1. strontium hexaferrite (SrFe<sub>12</sub>O<sub>19</sub>): r2SCAN+U shear modulus 75.0 GPa, Young's modulus 198 GPa, Poisson ratio 0.32, density 5.07 g/cm³, hydrostatic bulk modulus 181 GPa, universal anisotropy index 0.08 [experiment: Young's modulus = 180 GPa (ceramic, 296 K), Poisson's ratio = 0.28 (ceramic, 296 K), density = 5.11 g/cm³ (magnetoplumbite, X-ray density)]
2. Sc<sub>2</sub>GeAt<sub>2</sub> (R-3m): r2SCAN+rVV10 shear modulus 18.3 GPa, Young's modulus 46.0 GPa, Poisson ratio 0.26, density 6.52 g/cm³, hydrostatic bulk modulus 28.7 GPa, universal anisotropy index 2.5
3. ordered ScMg<sub>0.25</sub>Zn<sub>0.75</sub> (R-3m): r2SCAN shear modulus 44.0 GPa, Young's modulus 110 GPa, Poisson ratio 0.25, density 4.27 g/cm³, hydrostatic bulk modulus 72.7 GPa, universal anisotropy index 1.2
4. Y3IrPtAgIn3 (P-6): r2SCAN shear modulus 40.7 GPa, Young's modulus 107 GPa, Poisson ratio 0.32, density 9.32 g/cm³, hydrostatic bulk modulus 99.0 GPa, universal anisotropy index 0.75
5. Au<sub>12</sub>Pd<sub>5</sub>Sr<sub>2</sub> (R-3m): r2SCAN shear modulus 32.7 GPa, Young's modulus 90.1 GPa, Poisson ratio 0.38, density 14.1 g/cm³, hydrostatic bulk modulus 123 GPa, universal anisotropy index 0.38
6. Ba4AlSi3 (Pmm2): r2SCAN shear modulus 20 GPa, Young's modulus 49 GPa
7. Ti<sub>2</sub>MnBa<sub>3</sub>O<sub>8</sub> (P-3m1): r2SCAN+U shear modulus 41.5 GPa, Young's modulus 107 GPa, Poisson ratio 0.29, density 5.16 g/cm³, hydrostatic bulk modulus 85.3 GPa, universal anisotropy index 0.58
8. IrNiO<sub>4</sub> (Cmmm): r2SCAN+U shear modulus 87 GPa, Young's modulus 226 GPa
9. Ni<sub>4</sub>Co<sub>4</sub>Mn (I4/mmm): r2SCAN shear modulus 90.8 GPa, Young's modulus 237 GPa, Poisson ratio 0.30, density 8.85 g/cm³, hydrostatic bulk modulus 200 GPa, universal anisotropy index 1.5
10. Ga<sub>5</sub>Pd<sub>2</sub>Sr (Immm): r2SCAN shear modulus 37.4 GPa, Young's modulus 96.9 GPa, Poisson ratio 0.30, density 7.18 g/cm³, hydrostatic bulk modulus 78.4 GPa, universal anisotropy index 0.17
11. AuNb<sub>2</sub>Ta<sub>8</sub> (C2/m): r2SCAN shear modulus 59.0 GPa, Young's modulus 161 GPa, Poisson ratio 0.37, density 15.4 g/cm³, hydrostatic bulk modulus 199 GPa, universal anisotropy index 0.04
12. Ca(OH)Cl (calcium hydroxychloride) (P6<sub>3</sub>mc): r2SCAN+rVV10 shear modulus 23 GPa, Young's modulus 61 GPa
13. Ti<sub>2</sub>LuLaO<sub>7</sub> (P2<sub>1</sub>): r2SCAN+U shear modulus 74 GPa, Young's modulus 192 GPa
14. ZnAu<sub>2</sub>Sc<sub>3</sub> (P4/mmm): r2SCAN shear modulus 44.1 GPa, Young's modulus 116 GPa, Poisson ratio 0.31, density 8.62 g/cm³, hydrostatic bulk modulus 102 GPa, universal anisotropy index 0.79
15. Sc2CoRu3 (R-3m): r2SCAN shear modulus 53.9 GPa, Young's modulus 147 GPa, Poisson ratio 0.37, density 8.05 g/cm³, hydrostatic bulk modulus 183 GPa, universal anisotropy index 1.2
16. Ti<sub>3</sub>MgC<sub>2</sub> (P6<sub>3</sub>/mmc): r2SCAN shear modulus 63.1 GPa, Young's modulus 162 GPa